DFT results

With r2SCAN meta-GGA, we obtain for Ac2MnNpO8 (P-1) an energy above the convex hull of 150 meV atom⁻¹, a cohesive energy E_c of 6.09 eV atom⁻¹, a volumetric mass density of 7.89 g/cm^3 and a formation energy with SOC of -2.997 eV atom⁻¹. Calculations on K2Np(PO4)2 (P-3) with r2SCAN meta-GGA yield a minimum phosphorus–oxygen bond distance d_min of 1.51 Å, a minimum neptunium–oxygen bond distance d_min of 2.25 Å and a minimum potassium–oxygen bond distance d_min of 2.62 Å.